Simulation summary

Task: estimate the HSE06 result for TaLaBa2O6 [C2/m, no. 12].
Answer: calculated lowest direct bandgap 5.23 eV, density 7.12 g/cc and energy relative to competing phases -14 meV atom⁻¹

Task: estimate the HSE06 result for CoCs2Br2F2 [C2/m, no. 12].
Answer: calculated lowest direct bandgap 4.72 eV